Co₈NiRh in P4/m, #83
functional: r²SCAN
volume of the unit cell: 111.8 Å³
number of formula units Z: 1

AgIn₃P₂Te₂ in P-4m2, #115
functional: HISS+SOC
volume of the unit cell: 233.0 Å³
number of atoms in the cell: 8

Mg2ScNi3 in P4/mmm
functional: HSE12
volume of the unit cell: 86.47 Å³
number of formula units Z: 1

Y3Bi5Se12 in R3m
functional: r2SCAN+rVV10
volume of the unit cell (hexagonal axes, Z = 3): 1729 Å³

Ta2CSe in Imm2
functional: PET-OMat-S (machine-learned potential)
volume of the unit cell: 117.2 Å³
number of formula units Z: 2
volume per atom: 14.65 Å³

BaAl2B2O7 in R32
functional: MACE-MPA-0 (machine-learned potential)
volume of the unit cell (hexagonal axes, 36 atoms): 550.3 Å³
volume per atom: 15.29 Å³

O₁₂Re₃W in Pmm2, #25
functional: DFT-LDA
volume of the unit cell: 188.1 Å³
number of atoms in the cell: 16

Mg6InSn in P4/mmm
functional: r²SCAN
volume of the unit cell: 177.4 Å³
number of atoms in the cell: 8

Ag₄FeHf₅ in P4/mmm, #123
functional: GGA-PBEsol
volume of the unit cell: 180.8 Å³
number of formula units Z: 1
volume per atom: 18.08 Å³

O₈Pb₂Ti₃ in C2/m, #12
functional: MACE-MPA-0 (machine-learned potential)
volume of the unit cell: 367.0 Å³
number of formula units Z: 2

As3O4I in P4/mmm
functional: DFT-LDA
volume of the unit cell: 115.5 Å³
number of atoms in the cell: 8
volume per atom: 14.43 Å³

Er₂Mg in I4/mmm, #139
functional: PBEsol+U
volume of the unit cell: 196.8 Å³
number of atoms in the cell: 6

GaRu₂V in Fm-3m, #225
functional: GGA-PBEsol
volume of the unit cell (Z = 4): 210.7 Å³
volume per atom: 13.17 Å³

AgLa₈Sn₂ in C2/m, #12
functional: r²SCAN
volume of the unit cell (Z = 2): 734.8 Å³

Ga₂SrTe₄ in P4/nbm, #125
functional: r2SCAN+rVV10
volume of the unit cell (Z = 2): 456.1 Å³

IrNiSi₄ in R-3m, #166
functional: MACE-MPA-0 (machine-learned potential)
volume of the unit cell (hexagonal axes): 262.0 Å³
number of atoms in the cell: 18

Co₇Ir in Fm-3m, #225
functional: r²SCAN
volume of the unit cell (32 atoms): 368.2 Å³
volume per atom: 11.51 Å³

Ag2HgPbS2Te2 in C2
functional: MACE-MPA-0 (machine-learned potential)
volume of the unit cell: 491.1 Å³
number of atoms in the cell: 16
volume per atom: 30.69 Å³

BaF₄Ge in Amm2, #38
functional: GGA-PBEsol
volume of the unit cell (12 atoms): 213.9 Å³
volume per atom: 17.82 Å³

Gd2Cu2As3O in P4/nmm
functional: r²SCAN
volume of the unit cell: 285.0 Å³
number of atoms in the cell: 16

In₅Sr in P6/mmm, #191
functional: GGA-PBEsol
volume of the unit cell (Z = 1): 160.1 Å³
volume per atom: 26.68 Å³

Tl3PS4 in Pnma
functional: vdW-DF3-opt2
volume of the unit cell: 852.5 Å³
number of formula units Z: 4
volume per atom: 26.64 Å³

Rb3Cr3Te5S in Cm
functional: HSE
volume of the unit cell: 708.9 Å³
number of atoms in the cell: 24

Ga6NSb2PAs2 in Pm
functional: PET-OMAD-S (machine-learned potential)
volume of the unit cell: 262.5 Å³
number of formula units Z: 1